Computed values

Calculations on KBaP [P6_3/mmc] with r2SCAN+rVV10 yield a cell volume of 185.0 Å³ and a number of atoms in the cell of 6.
Calculations on rock-salt lead monotelluride with DFT (LDA) yield a volume of the conventional unit cell (8 atoms) of 261.6 Å³ and a volume per atom of 32.70 Å³.
Calculations on ZnAl4As4S [R3m] with DFT-HSE06 yield a conventional cell volume (hexagonal axes, Z = 3) of 670.1 Å³.
With SevenNet-l3i5 (machine-learned potential), we obtain for CrRh [Pmma] a cell volume V of 52.49 Å³ and a number of formula units Z of 2.
With PET-OMat-S (machine-learned potential), we obtain for Fe5PtPdNi3 [Amm2] a volume of the unit cell (20 atoms) of 245.9 Å³.
With r2SCAN+D3(BJ), we obtain for Ge11C [P3m1] a unit cell volume of 251.4 Å³ and a number of formula units Z of 1.
With r2SCAN+rVV10, we obtain for Rb2BaSrBr6 [P2_1/c] a unit cell volume of 786.6 Å³, a number of atoms in the cell of 20 and a volume per atom of 39.33 Å³.
With DFT-r2SCAN, we obtain for CaLu3AlSiO9 [P2_1/c] a unit cell volume of 775.2 Å³ and a number of atoms in the cell of 60.